With r²SCAN, we obtain for Ni$_3$Sc$_3$Y$_2$ (space group #57) an average volume per atom of 20 Å³ per atom.
Calculations on Cu$_2$YNdO$_4$ (space group #164) with r²SCAN yield an average volume per atom of 16 Å³ per atom.